First-principles data

- SrAg4Si2 (Cmmm, #65): phonons alone in r2SCAN, at 300 K electron MFP at 300 K (r²SCAN, incl. SOC correction if any) 9.6 nm, intrinsic (phonon-limited) resistivity ρ at 300 K 14.47 μΩ-cm